At the vdW-DF2 level, YAuS2 (P2/m) (remark: doubtful: it relaxed to a cell whose proportions differ from the given one's by over 8%) shows a unit-cell volume (8 atoms) of 208.9 Å³ and a volume per atom of 26.12 Å³.

According to PBEsol0, beta-PbF2 has a unit cell volume of 202.6 Å³, a number of formula units Z of 4 and a volume per atom of 16.89 Å³.

According to DFT-r2SCAN, Li3TbBi2 (P-3m1) has a cell volume V (Z = 1) of 136.3 Å³ and a volume per atom of 22.72 Å³.

At the DFT-r2SCAN level, CaPdAs (P6_3/mmc) shows a volume of the conventional unit cell (Z = 2) of 128.0 Å³.

At the r²SCAN+rVV10 level, C5H5AgN2O4 (C2/c) shows a unit-cell volume (Z = 8) of 1353 Å³.

According to r²SCAN+rVV10+SOC, ZrC (P63/mmc) has a conventional cell volume (Z = 2) of 51.87 Å³.

At the DFT-r2SCAN level, CaNi3Se4 (Pm-3n) shows a cell volume V of 303.7 Å³ and a number of atoms in the cell of 16.

At the DFT-PBEsol level, Hf2NbWC3 (P-1) shows a conventional cell volume (14 atoms) of 178.2 Å³ and a volume per atom of 12.73 Å³.

At the PET-MAD-S 1.6 (machine-learned potential) level, Ga2AlAsN2 (P3m1) shows a cell volume V of 85.30 Å³ and a number of formula units Z of 1.

According to PET-MAD-S 1.6 (machine-learned potential), Fr4ZnAs2 (R-3m) has a conventional cell volume (hexagonal axes, 21 atoms) of 965.7 Å³.

At the DFT-r2SCAN level, Pb3OF4 (Imm2) shows a volume of the unit cell (Z = 2) of 304.8 Å³.

According to DFT-r2SCAN, rock salt HfC (Fm-3m) has a volume of the unit cell (8 atoms) of 99.96 Å³ and a volume per atom of 12.50 Å³.

According to DFT-PBEsol, LaNi2Si3 (P6/mmm) has a unit cell volume of 88.69 Å³ and a number of formula units Z of 1.

According to PET-OMAD-S (machine-learned potential), CaTiO3 (R-3) has a conventional cell volume (hexagonal axes) of 357.4 Å³ and a number of atoms in the cell of 30.

According to DFT-r2SCAN, NaAlGe (P4/nmm) has a cell volume of 126.5 Å³ and a number of atoms in the cell of 6.

At the DFT-r2SCAN level, Y2RuO4F (I4/m) shows a unit cell volume (Z = 4) of 415.4 Å³.

At the DFT-r2SCAN level, Zr2CuSi (I4_1md) shows a volume of the unit cell of 286.1 Å³ and a number of formula units Z of 4.

According to r²SCAN+rVV10, Cs2InBrF4 (P4/mmm) has a unit-cell volume (Z = 1) of 188.5 Å³.

According to DFT-HSE06, Ag2CdGeS2Te2 (Fmm2) has a unit cell volume of 882.8 Å³ and a number of formula units Z of 4.

According to DFT-r2SCAN, Cs2TlIrBr6 (P-3m1) has a unit cell volume (Z = 1) of 406.8 Å³ and a volume per atom of 40.68 Å³.

At the DFT-r2SCAN level, Sr6Bi3IBr2 (C2/m) shows a cell volume V (Z = 2) of 940.8 Å³.

At the PET-MAD-S 1.6+D3(BJ) (machine-learned potential) level, In2Ga2SSe3 (Pm) shows a volume of the conventional unit cell of 208.0 Å³ and a number of formula units Z of 1.

According to DFT-HSE06, BaCaS2 (R-3m) has a unit cell volume (hexagonal axes, 12 atoms) of 333.2 Å³ and a volume per atom of 27.77 Å³.

According to MACE-MPA-0 (machine-learned potential), BaSrB2Se5 (P1) has a unit cell volume of 276.4 Å³ and a number of atoms in the cell of 9.